Simulation summary

formula & symmetry & system & functional & remark & electronic heat capacity coefficient [mJ/(mol K²)] & expt. \\
\hline
HfZrVS$_6$ & R3, #146 & keeping the HfZrVSe$_6$ lattice & PBEsol+DMFT & - & 68.571 & - \\
Li$_3$Ru & P6$_3$/mmc, #194 & - & PBEsol+DMFT & - & 14.020 & - \\
Cr$_{11}$Si$_5$ & Pm$\bar{3}$m, #221 & - & PBEsol+DMFT & - & 94.03 & - \\
Fe3CoSi4 & R3 & +1.2% biaxial strain in the (0001) plane & PBEsol+DMFT & - & 40.736 & - \\
MnGa$_2$SbO$_8$ & Cmmm, #65 & under 5 GPa & PBEsol+DMFT & - & 19.85 & - \\
Ta$_2$W$_3$TiC$_6$ & P4mm, #99 & - & PBEsol+DMFT & - & 10.98 & - \\
ScAgNiGa & F$\bar{4}$3m, #216 & - & PBEsol+DMFT & - & 6.660 & - \\
epsilon-cobalt (Co) & P4$_1$32, #213 & - & PBEsol+DMFT & - & 16.58 & Co (hex, P63/mmc): Sommerfeld coefficient = 4.7 mJ/(mol K²) \\
3R-niobium disulfide (NbS2) & - & +1% isotropic strain within the (0001) plane & PBEsol+DMFT & - & 7.956 & unstrained NbS2 (2H, P63/mmc): Sommerfeld coefficient = 18 mJ/(mol K²) (approximate value) \\
VMoS2Se2 & C2/m & - & PBEsol+DMFT & - & 10.044 & - \\
TiNiGe & Pnma, #62 & -0.75% isotropic strain within the (001) plane & PBEsol+DMFT & - & 0.912 & - \\
Mg$_2$RuGa & P6$_3$/mmc, #194 & - & PBEsol+DMFT & - & 4.292 & - \\
VCrIr$_3$Co$_3$ & P$\bar{6}$m2, #187 & - & PBEsol+DMFT & - & 30.056 & - \\
MgRhCo$_2$C & P4/mmm, #123 & +2.25% isotropic strain within the (001) plane & PBEsol+DMFT & - & 24.355 & - \\
Ca$_3$TiN$_3$ & Cmcm, #63 & - & PBEsol+DMFT & - & 4.403 & - \\
V$_2$TaIr & P4$_2$/mmc, #131 & - & PBEsol+DMFT & - & 8.492 & - \\
Ba$_2$RuZnO$_6$ & Fm$\bar{3}$m, #225 & - & PBEsol+DMFT & not the ground state & 49.23 & - \\
TiTa$_2$VS$_8$ & P2/m, #10 & - & PBEsol+DMFT & - & 43.28 & - \\
RuPdZnGa & Pmmm, #47 & - & PBEsol+DMFT & - & 3.792 & - \\
TaNbPt & P4/nmm, #129 & - & PBEsol+DMFT & - & 5.676 & - \\
ReFe & Pmma, #51 & - & PBEsol+DMFT & - & 6.026 & - \\
SrNiPdSi & P$\bar{6}$m2, #187 & - & PBEsol+DMFT & - & 6.348 & - \\
BiVSe$_4$ & C2/m, #12 & keeping the BiTaSe$_4$ lattice & PBEsol+DMFT & - & 8.046 & - \\
Ta$_4$Co$_3$Ir$_3$Al$_6$ & C2, #5 & - & PBEsol+DMFT & - & 55.54 & - \\